crystal	symmetry	case	method	result
beta-gallium sesquioxide	No. 12	substitutional Ca impurity at the Ga site neighboring a substitutional Zn impurity at the Ga site	hybrid DFT (HSE06)	net spin moment (charge 0) 2 μB; net spin moment (charge -1) 1 μB; net spin moment (charge -2) 0 μB
Ca₅Si₂N₆	No. 12	Si monovacancy, 4i site at (0.33, 0, 0.43)	r2SCAN with HSE06 band edges	unpaired electrons (charge +2) 0.00; unpaired electrons (charge +1) 1; unpaired electrons (charge 0) 0.00; unpaired electrons (charge -3) 1; unpaired electrons (charge -4) 0.00